First-principles data

MoNbTaW in No. 216 by r²SCAN -> shear modulus G 77.0 GPa, tensile modulus 209 GPa, lateral contraction ratio ν 0.36, theoretical density 13.7 g/cc, inverse volume compressibility 241 GPa, elastic anisotropy index Aᵁ 0.51; vs experiment: MoNbTaW (Im-3m): Young's modulus = 220 GPa (296 K, from compression stress-strain curve, compression test); MoNbTaW (bcc, Im-3m): density = 13.7 g/cm³
BP2Ru2Sr2 in No. 12 by r²SCAN -> shear modulus G 44.8 GPa, tensile modulus 114 GPa, lateral contraction ratio ν 0.28, theoretical density 5.46 g/cc, inverse volume compressibility 83.8 GPa, elastic anisotropy index Aᵁ 0.50
AsC5Mn2Ti4 in No. 194 by GGA-PBEsol -> shear modulus G 135 GPa, tensile modulus 341 GPa
Zn(HSO4)2 in P21/c by r²SCAN -> shear modulus G 22.1 GPa, tensile modulus 56.0 GPa, lateral contraction ratio ν 0.26, theoretical density 2.97 g/cc, inverse volume compressibility 34.6 GPa, elastic anisotropy index Aᵁ 0.88